DFT results

chalcopyrite InGaP2 (space group I-42d), Ga and In on each other's sites, charge: 0 by DFT (r2SCAN) → energy required to interchange two atoms on nearby lattice sites 0.17 eV
MoS2 (space group P63/mmc) by HSE06 + SOC → Seebeck coefficient S_a of the undoped material at 900 K -409 μV K⁻¹
orthorhombic BaCuInSn₂ (space group Imm2), keeping the BaPtInSn₂ lattice by r2SCAN+SOC → DOS near E_F (about ±0.2 eV) 0.286 states/eV per atom
tetragonal B₈FeRh₁₈Zn₁₀ (space group P4/mbm) by DFT (r2SCAN) → magnetization M 0.1 Bohr magnetons per atom
bradleyite (CMgNa₃O₇P) by DFT (r2SCAN) → Fröhlich α (electrons) 3.47, stabilisation energy of the electron polaron 206 meV, conduction-band polaron mass 1.3 mₑ, ⟨ħω_LO⟩ 56 meV
monoclinic Ga₃LaZn(001) surface (space group P2₁/m), 11.4 Å thick film by PET-OMat-S (machine-learned potential) → E_surf 0.7 J m⁻²
CdZn3S4 (space group P-43m), Al on Zn's site, in the growth that favours it most by r2SCAN with HSE06 band edges → formation energy at the VBM for charge state +1 -1.82 eV, formation energy at the VBM for charge state 0 1.08 eV
orthorhombic Au₃La₃Y₂ (space group Immm) by DFT-PBEsol (remark: without LO-TO splitting) → top zone-centre optical mode 172 1/cm
monoclinic Co₇IrNi₂ (space group C2/m) by hybrid DFT (HSE06) → calculated band gap E_g 0.0 eV
YbB6 (space group Pm-3m) by DFT (r2SCAN) → unscreened free-carrier plasma energy ħω_p 1.73 eV, lowest plasmon energy ħω_pl 18.90 eV, total solar absorptance of an opaque surface 70 %, light transmittance τ_v of a 10 nm layer 72 %, mean imaginary dielectric constant ε₂ due to interband transitions at wavelengths of 800 to 2500 nm 13
monoclinic O₁₂Si₅Tl₄(111̄) surface (space group C2/c), terminated by Tl (out of TlSi), with O, O, 2 O, Si (out of TlSi) and Tl beneath by DFT (r2SCAN) → E_surf 0.7 J m⁻²
Na4Ca2SnP4 (space group Cc) by r2SCAN+rVV10 → electron effective mass at 2° from the normal to the bc plane 0.29 mₑ, electron effective mass along b 0.30 mₑ, m_e* at 2° from c 0.46 mₑ
tetragonal Ga₂SiTe (space group I4̄2d), 300 K by r2SCAN+rVV10 → a-axis κ_ph within one 100 nm crystallite 5.8 W/m·K, phonon thermal conductivity in the b direction inside one 100 nm grain 5.8 W/m·K, c-axis κ_ph within one 100 nm crystallite 4.5 W/m·K
monoclinic Cs₂Se₂TeTl₂ (space group C2/m) by r2SCAN+rVV10 shifted to the HSE06 gap → refractive index at 589 nm for light polarized along a 2.61, refractive index n_b at 589 nm 2.83, refractive index n for 589 nm light polarised normal to (001) 4.30
Y2PdAs2 (space group P63mc) by DFT (r2SCAN) → average Bader volume per Y atom 15.6 Å^3, average Bader volume per Pd atom 20.4 Å^3, average Bader volume per As atom 29.2 Å^3
monoclinic C₅H₈AgBrN₂ (space group C2/m) by r2SCAN+rVV10 → per-atom electron population of the occupied Ag(4d) states 9.8, Ag 4d-band center vs. VBM (occupied states) -3.09 eV, per-atom electron population of the occupied C(2p) states 2.9, C 2p-band center vs. VBM (occupied states) -5.78 eV, per-atom electron population of the occupied N(2p) states 3.0, N 2p-band center vs. VBM (occupied states) -6.41 eV
a-BaCaO₂/GaN gate stack by r2SCAN with hybrid band edges (remark: a learned potential made the glass; this method failed a lab check: barrier for electrons) → electron barrier height 1.171 eV
tetragonal Ir₂VZn (space group P4/mmm), external pressure of 2 GPa by TM → DOS near E_F (about ±0.2 eV) 0.745 states/eV per atom, mean carrier speed at the Fermi energy 4.987 10⁵ m/s
tetragonal BCHfNi (space group P4/nmm) by DFT (r2SCAN) → unscreened free-carrier plasma energy ħω_p 4.86 eV, unscreened plasma energy (minimum over polarisation directions) 4.25 eV, lowest plasmon energy ħω_pl 6.35 eV, plasmonic figure of merit −ε′/ε″ at 633 nm 0.23, total solar absorptance of an opaque surface 45 %, light transmittance τ_v of a 10 nm layer 32 %
TiTa2C2 (space group Immm) by r2SCAN+SOC → calculated band gap E_g 0.0 eV
rhombohedral BiO₃Sc(112̄0) surface (space group R3c) by DFT (r2SCAN) (remark: perhaps lowered by a distortion) → E_surf 1.1 J m⁻²
tetragonal Mn₂Se₄Zr (space group P4₁22) by DFT (r2SCAN) → magnetization M 0.0 Bohr magnetons per atom
triclinic C₁₁H₁₈CdO₁₀(101) surface (space group P1̄), terminated by H (out of CdC₁₁H₅O₅), with half a plane of H, O, 2 H, 2 H, half a plane of H, 2 O, CdC₁₁H₄O₅ (out of CdC₁₁H₅O₅) and 3 H beneath by r2SCAN+rVV10 → E_surf 0.2 J m⁻²
tetragonal N₅Nb₄ (space group I4/m) by PET-MAD-S 1.6 (machine-learned potential) → lowest zone-center optical phonon frequency (negative if imaginary) 123.4 1/cm